Computed values

formula; symmetry; system; theory; result
Ba2OsH6; Fm-3m; 189Os Mössbauer spectrum; DFT-r2SCAN; "Os Mössbauer isomer shift with respect to the ¹⁸⁹Ir source 0.36 mm/s; Os quadrupole coupling constant 0.00 mm/s"
Ca2 O6 Os1 Sc1; P2_1/c; Os-189 Mossbauer data; DFT-r2SCAN; Os Mössbauer isomer shift with respect to the ¹⁸⁹Ir source -0.13 mm/s
K2 Na3 O6 Os1; C2/m; Os-189 Mossbauer data; DFT-r2SCAN; Os Mössbauer isomer shift with respect to the ¹⁸⁹Ir source -1.80 mm/s